{"compound": "GdYO2Te", "space_group": "I4mm", "method": "r2SCAN meta-GGA", "E_f [eV per atom]": -3.22}